{"compound": "Sc3BiS6", "space_group": "P21/m, No. 11", "method": "HSE06", "calculated bandgap energy [eV]": 2.41}
{"compound": "Ni4Ta3Si4", "space_group": "Immm, No. 71", "method": "r2SCAN", "tantalum 5d density of states at the Fermi energy per eV per tantalum atom": 1.26, "nickel 3d density of states at the Fermi energy per eV per nickel atom": 0.76, "silicon 3p density of states at the Fermi energy per eV per silicon atom": 0.18}
{"compound": "In2CuAgSeSTe2", "space_group": "P1, No. 1", "method": "optPBE-vdW", "ΔH_mix relative to AgCuIn2Se2Te2 (C2) and AgCuIn2S2Te2 (C2) [meV atom⁻¹]": -1.093}
{"compound": "La2NiO4", "space_group": "Cmce", "method": "r²SCAN+U", "largest altermagnetic splitting between spin-up and spin-down bands [eV]": 0.15, "average AM spin splitting [eV]": 0.015, "energy of the lowest non-altermagnetic order relative to the lowest altermagnetic order [meV per magnetic atom]": -0.2}
{"compound": "Ga0.6875Al0.3125P/ZnS heterostructure (substrate: ZnS(110))", "method": "HSE06 with spin–orbit coupling", "VBM of Ga0.6875Al0.3125P relative to ZnS [eV]": 1.055, "calculated bandgap of Ga0.6875Al0.3125P [eV]": 2.013, "calculated bandgap of ZnS [eV]": 3.388}
{"compound": "CuCdAlS3", "space_group": "Cm", "method": "GW (G₀W₀@r²SCAN)", "quasiparticle renormalization factor Z at the VBM": 0.72, "quasiparticle residue at the bottom of the conduction band": 0.80}
{"compound": "Al5Ba5P", "space_group": "P-6m2, No. 187", "method": "r2SCAN", "G-modulus [GPa]": 19.8, "Young's modulus [GPa]": 49.6, "Poisson's ratio σ": 0.25, "crystal density [g/cm3]": 4.20, "K [GPa]": 33.0, "universal anisotropy index A^U": 0.22}
{"compound": "LiSr2SiO4F", "space_group": "P21/m", "system": "Zn substituting for Li, 1 in 4", "method": "HSE06", "substitutional energy [eV]": 4.26}
{"compound": "Bi5Ag2Sr5", "space_group": "C2/m, No. 12", "method": "r²SCAN+rVV10", "44 component of the elastic stiffness tensor in Voigt notation [GPa]": 19.6, "55 component of the elastic stiffness tensor in Voigt notation [GPa]": 21.0, "66 component of the elastic stiffness tensor in Voigt notation [GPa]": 22.8, "15 component of the elastic stiffness tensor in Voigt notation [GPa]": 13.6, "25 component of the elastic stiffness tensor in Voigt notation [GPa]": -4.1, "35 component of the elastic stiffness tensor in Voigt notation [GPa]": 6.9}
{"compound": "Sn2MgCa3", "space_group": "Ibam, No. 72", "method": "r2SCAN", "electron effective mass along c [m_0]": 0.30, "electron effective mass m_e* along the a direction [m_0]": 0.40, "electron mass parallel to the b-axis [m_0]": 0.63}
{"compound": "dilithium oxide (Li2O)", "space_group": "Fm-3m, No. 225", "system": "vanadium substituting for Li", "method": "r²SCAN with HSE06 band edges", "(4+/3+) thermodynamic transition level below the conduction band edge [eV]": 6.57, "(3+/2+) thermodynamic transition level above the valence band edge [eV]": 1.15, "(3+/2+) thermodynamic transition level below the conduction band edge [eV]": 5.51, "(2+/+) thermodynamic transition level above the valence band edge [eV]": 3.56, "(2+/+) thermodynamic transition level below the conduction band edge [eV]": 3.09}
{"compound": "Rh4GeAs3", "space_group": "Pm, No. 6", "method": "r2SCAN", "nearest-neighbour bond length d(Rh–As) [Å]": 2.42, "nearest-neighbour bond length d(Rh–Ge) [Å]": 2.44}
{"compound": "Y6C2O2N", "space_group": "P-3m1, No. 164", "method": "r2SCAN", "atomic volume [Å3/atom]": 16.9}
{"compound": "KLi2UBr6", "space_group": "C2/c", "method": "r²SCAN+U", "magnetic polarization J [T]": 0.096}
{"compound": "FeB4", "space_group": "Pnnm", "method": "r²SCAN+DMFT at 600 K with a fixed double counting", "smaller of the magnetic-ion shares of the valence and conduction band edge states in DMFT, taken as 0 when no gap exists or a wide band sets it [%]": 0.00}
{"compound": "Ni2YSi2", "space_group": "I4/mmm, No. 139", "system": "+2% (110) biaxial strain", "method": "HSE06", "electronic DOS in a window of about ±0.2 eV centered on the Fermi energy [states/eV per atom]": 0.440, "strain energy per atom [meV atom⁻¹]": 8.525, "mean biaxial stress (tension positive) [GPa]": 4.312}
{"compound": "double perovskite IrLa2NaO6", "system": "300 K", "method": "r2SCAN", "phonon frequency below which 50% of the heat is carried for a grain size of 100 nm [cm-1]": 56, "phonon frequency below which 90% of the heat is carried for a grain size of 100 nm [cm-1]": 152}
{"compound": "MnBaSi", "space_group": "P4/nmm, No. 129", "method": "r²SCAN+rVV10", "maximum sphere-projected spin moment [Bohr magnetons]": 3.91}
{"compound": "Tl2Pd2O7", "space_group": "Fd-3m", "method": "r2SCAN", "Tl 6s orbital occupancy per atom": 0.8, "Tl 6s-band center vs. VBM (occupied states) [eV]": -5.32, "Tl 6p orbital occupancy per atom": 0.7, "Tl 6p-band center vs. VBM (occupied states) [eV]": -3.22, "Pd 4d orbital occupancy per atom": 7.8, "Pd 4d-band center vs. VBM (occupied states) [eV]": -3.66}
{"compound": "MgSrBaAsP", "space_group": "Cmc21, No. 36", "method": "r²SCAN+rVV10 and r²SCAN", "wavenumber of the most intense infrared band [cm-1]": 305, "maximum IR mode intensity [km/mol]": 433, "infrared intensity sum [km/mol]": 2004, "wavenumber of the highest-lying longitudinal polar phonon [cm-1]": 342}
{"compound": "CuTiPSe5", "space_group": "P-1", "system": "Mn on Cu's site, site 2i at 0.45 0.73 0.86", "method": "r²SCAN+rVV10 with HSE06 band edges", "remark": "further charges may be stable", "unpaired-spin count for q = 0": 4}
{"compound": "NbZrSe4", "space_group": "P2/m, No. 10", "system": "two-dimensional crystal, 2-layer stack", "method": "rVV10", "cleavage energy E_cl [J/m²]": 0.48}
{"compound": "TiZr3O (111) surface", "space_group": "Pm-3m, No. 221", "system": "Zr3Ti-terminated, with O beneath and, on the other side, O-terminated, with Zr3Ti beneath", "method": "r2SCAN", "mean surface excess energy per unit area [J/m²]": 1.87, "mean tensile surface stress τ (in-plane average) [N/m]": 1.1}
{"compound": "SrSnS2F", "space_group": "P4/nmm", "method": "PBEsol", "remark": "without LO-TO splitting", "highest phonon wavenumber at q = 0 (without LO–TO splitting) [cm-1]": 375}